Calculated properties

crystal & space group & method & result \\
\hline
Hf2Ti2Si3 & C2/m & GGA-PBEsol & volume of the unit cell (Z = 2) 229.2 Å³ \\
NiWO4 & P2/c & MACE-MPA-0 (machine-learned potential) & volume of the conventional unit cell 135.4 Å³; number of atoms in the cell 12 \\
PbPt$_3$S$_4$ & Pmmm & LDA & cell volume (Z = 1) 163.3 Å³ \\
beta-Li$_3$N & P6$_3$/mmc & HSE & cell volume 66.48 Å³; number of formula units Z 2; volume per atom 8.310 Å³ \\
YAu$_2$ZnGa & I-4m2 & r²SCAN & unit cell volume (10 atoms) 194.7 Å³ \\
W & - & r2SCAN+rVV10 & volume of the conventional unit cell (2 atoms) 31.57 Å³ \\
VRh3 & Pm-3m & r²SCAN & unit cell volume 53.74 Å³; number of atoms in the cell 4 \\
BeCu$_2$SiS$_4$ & I-42m & BEEF-vdW & cell volume (16 atoms) 274.6 Å³; volume per atom 17.16 Å³ \\
BaSe$_2$ & C222$_1$ & r2SCAN+rVV10 & unit-cell volume 791.0 Å³; number of formula units Z 8 \\
Al$_2$NAs & Pmn2$_1$ & GGA-PBE & unit cell volume (8 atoms) 125.9 Å³ \\
LiBeN & Pnma & r2SCAN+rVV10 & cell volume 103.4 Å³; number of formula units Z 4 \\
Ga$_3$AlSbPAs$_2$ & Pm & GFN1-xTB (tight binding) & unit cell volume (8 atoms) 193.0 Å³ \\
TaVO$_5$ & Pnma & r²SCAN & cell volume (28 atoms) 460.3 Å³ \\
Zintl phase NaIn & - & GGA-PBE & conventional cell volume 410.6 Å³; number of formula units Z 8 \\
LiAg$_2$Al$_5$ & R-3m & r²SCAN & volume of the unit cell (hexagonal axes) 387.4 Å³; number of atoms in the cell 24 \\
Hf$_2$Se & P6$_3$/mmc & GGA-PBEsol & unit cell volume (6 atoms) 121.7 Å³; volume per atom 20.29 Å³ \\
Zr$_3$Mo$_3$Bi$_2$ & R32 & SevenNet-0 (machine-learned potential) & cell volume (hexagonal axes, 24 atoms) 496.1 Å³; volume per atom 20.67 Å³ \\
BaPtZn$_2$Si & I4mm & HSE & unit-cell volume 209.0 Å³; number of formula units Z 2 \\
Li$_2$AgBi & F-43m & AM05 & unit cell volume 311.5 Å³; number of atoms in the cell 16 \\
SrLaTe2 & P-3m1 & r2SCAN+rVV10 & unit-cell volume (Z = 3) 422.4 Å³; volume per atom 35.20 Å³ \\
Zr3TiO8 & Amm2 & r²SCAN & unit cell volume 263.7 Å³; number of formula units Z 2; volume per atom 10.99 Å³ \\
VNbC$_2$ & Pmm2 & LDA & volume of the conventional unit cell 40.42 Å³; number of atoms in the cell 4 \\
YZrFe$_8$B$_2$ & P6/mmm & r²SCAN & conventional cell volume 152.4 Å³; number of atoms in the cell 12; volume per atom 12.70 Å³ \\
CaNi$_2$Zn$_2$ & I4/mmm & HSE & volume of the unit cell (Z = 2) 165.9 Å³ \\